- antifluorite Rb2Se in #225: the RPA on a second structure type (on r2SCAN's orbitals) ΔE_RPA (rutile − this phase) 126 meV/atom, absolute value of the energy difference ΔE with respect to the rutile-type polymorph in the random-phase approximation 126 meV/atom
- Al1 Cl6 Ir1 in #5: r2SCAN+rVV10 aluminum 3p occupation number per atom 1.5, iridium 5d occupation number per atom 7.4, DOS-weighted average of E − E_VBM over occupied Ir 5d states -2.25 eV, chlorine 3p occupation number per atom 5.3, DOS-weighted average of E − E_VBM over occupied Cl 3p states -3.44 eV